1. Li-Ga compound LiGa (Fd-3m), biaxial ε_∥ = -1%, (001) plane: DFT-PBEsol lowest optical phonon at the zone centre (negative if imaginary) 175.3 cm⁻¹
2. Ga2AlP3 (gallium aluminum phosphide) (I-4m2): PET-OMat-S (machine-learned potential) lowest optical phonon at the zone centre (negative if imaginary) 96.33 cm⁻¹, mean lattice thermal conductivity at 300 K 41.13 W/(m K), lattice thermal conductivity across the c axis at 300 K 44.88 W/(m K), mean lattice thermal conductivity at 300 K with a single isotope of each element 42.28 W/(m K)
3. ZrNbSi (zirconium niobium silicide) (P3m1): DFT-r2SCAN lowest optical phonon at the zone centre (negative if imaginary) 166.6 cm⁻¹, resistivity from phonons at 300 K (in the basal plane) 19.89 μΩ cm, resistivity from phonons at 300 K (along c) 44.12 μΩ cm, electron-phonon coupling constant λ 0.403, electrons' mean free path at 300 K 5.443 nm
4. CaCN2 (R-3m), biaxial ε_∥ = +0.75%, (0001) plane: DFT-PBEsol lowest optical phonon at the zone centre (negative if imaginary) 246.6 cm⁻¹
5. gamma-TiAl (P4/mmm), at 2 GPa: DFT-PBE lowest optical phonon at the zone centre (negative if imaginary) 269.3 cm⁻¹
6. SnCdSSe (R3m): DFT-PBEsol lowest optical phonon at the zone centre (negative if imaginary) 70.31 cm⁻¹
7. tetragonal YC2 (I4/mmm): DFT-PBEsol lowest optical phonon at the zone centre (negative if imaginary) 339.7 cm⁻¹
8. ZrPtGe (zirconium platinum germanide) (F-43m): SCAN lowest optical phonon at the zone centre (negative if imaginary) 181.1 cm⁻¹
9. Nb3Ru2Al (P4/mmm): PET-OMat-S (machine-learned potential) lowest optical phonon at the zone centre (negative if imaginary) 83.83 cm⁻¹
10. TiRhAl2 (P4/mmm), on the lattice of TiAgAl2: MACE-MPA-0 (machine-learned potential) lowest optical phonon at the zone centre (negative if imaginary) -28.47 cm⁻¹
11. ScGaAlN3 (scandium gallium aluminum nitride) (P3m1): DFT-PBEsol lowest optical phonon at the zone centre (negative if imaginary) 134.7 cm⁻¹, mean electronic relative permittivity 8.001, mean linear thermal expansion coefficient at 300 K 9.053 10⁻⁶/K, thermal expansion coefficient across the c axis at 300 K 8.824 10⁻⁶/K, thermal expansion coefficient along the c axis at 300 K 9.512 10⁻⁶/K, mean Grüneisen parameter at 300 K 1.962
12. SrSn2Sb2 (strontium tin antimonide) (P-3m1): PET-MAD-S 1.6 (machine-learned potential) lowest optical phonon at the zone centre (negative if imaginary) 47.74 cm⁻¹
13. ScInAlN3 (scandium indium aluminum nitride) (P3m1): SevenNet-0 (machine-learned potential) lowest optical phonon at the zone centre (negative if imaginary) 110.0 cm⁻¹
14. Ni-Al compound NiAl5 (P4/mmm): EAM (force field) lowest optical phonon at the zone centre (negative if imaginary) 81.65 cm⁻¹
15. HfTaN2 (hafnium tantalum nitride) (P-6m2), lattice parameters set to HfMoN2 values: DFT-r2SCAN lowest optical phonon at the zone centre (negative if imaginary) 117.3 cm⁻¹, resistivity from phonons at 300 K (in the basal plane) 31.53 μΩ cm, resistivity from phonons at 300 K (along c) 16.36 μΩ cm, electron-phonon coupling constant λ 0.461, electrons' mean free path at 300 K 6.438 nm
16. Si5Sn (R32): PET-MAD-S 1.6 (machine-learned potential) lowest optical phonon at the zone centre (negative if imaginary) 76.94 cm⁻¹
17. NbAlC (niobium aluminum carbide) (P4/nmm): DFT-PBEsol lowest optical phonon at the zone centre (negative if imaginary) 123.9 cm⁻¹
18. GeCl2, sheet: DFT-PBEsol lowest optical phonon at the zone centre (negative if imaginary) 61.07 cm⁻¹
19. Nb-Ru-Pt-Al compound NbRuPtAl (P4mm): PET-MAD-S 1.6 (machine-learned potential) lowest optical phonon at the zone centre (negative if imaginary) 94.71 cm⁻¹
20. zinc-blende AlP (F-43m), +1.6% biaxial strain in the (110) plane, other dimensions held: DFT-PBEsol lowest optical phonon at the zone centre (negative if imaginary) 414.6 cm⁻¹
21. PdLi3 (Pm-3m): DFT-PBE lowest optical phonon at the zone centre (negative if imaginary) 201.2 cm⁻¹
22. RbO3F (R3m): revPBE+D3(BJ) lowest optical phonon at the zone centre (negative if imaginary) -149.8 cm⁻¹
23. Ti-Ga compound TiGa2 (I4/mmm): DFT-PBEsol lowest optical phonon at the zone centre (negative if imaginary) 102.3 cm⁻¹
24. Ca2ZnAs2 (calcium zinc arsenide) (I4/mmm): PBEsol+D3(BJ) lowest optical phonon at the zone centre (negative if imaginary) 34.22 cm⁻¹
25. Pt2CuAl (P4/mmm): DFT-r2SCAN lowest optical phonon at the zone centre (negative if imaginary) 97.02 cm⁻¹
26. dolomite MgCaC2O6 (R-3), under 12 GPa: DFT-PBEsol lowest optical phonon at the zone centre (negative if imaginary) 116.7 cm⁻¹
27. TaVN (tantalum vanadium nitride) (P4/nmm): DFT-PBEsol lowest optical phonon at the zone centre (negative if imaginary) 110.0 cm⁻¹, resistivity from phonons at 300 K (in the basal plane) 12.07 μΩ cm, resistivity from phonons at 300 K (along c) 38.76 μΩ cm, electron-phonon coupling constant λ 0.388, electrons' mean free path at 300 K 8.223 nm
28. RbZnScN2 (rubidium zinc scandium nitride) (P-4m2): DFT-PBE lowest optical phonon at the zone centre (negative if imaginary) 51.00 cm⁻¹, mean electronic relative permittivity 5.226, long-wavelength refractive index (mean over directions) 2.286
29. ordered Sc0.5Al0.5N (R-3m): DFT-PBEsol lowest optical phonon at the zone centre (negative if imaginary) 217.1 cm⁻¹, mean lattice thermal conductivity at 300 K 26.11 W/(m K), lattice thermal conductivity across the c axis at 300 K 26.08 W/(m K), lattice thermal conductivity along the c axis at 300 K 26.18 W/(m K), mean lattice thermal conductivity at 300 K with a single isotope of each element 26.12 W/(m K)
30. Ca2VN3 (calcium vanadium nitride) (C2/c): DFT-PBEsol lowest optical phonon at the zone centre (negative if imaginary) 78.88 cm⁻¹, mean electronic relative permittivity 7.074, long-wavelength refractive index (mean over directions) 2.660
31. TaSbO5 (I4mm): DFT-PBE lowest optical phonon at the zone centre (negative if imaginary) -151.4 cm⁻¹
32. hexagonal VB2, -0.75% axial strain in the [11-20] direction: DFT-PBEsol lowest optical phonon at the zone centre (negative if imaginary) 483.9 cm⁻¹, electron-phonon coupling constant λ 0.310, electrons' mean free path at 300 K 9.849 nm